Simulation summary

Compound  Space group  Theory  Magnetization M [μB per atom]
Ca4InN  Cmcm  r2SCAN+rVV10  0.02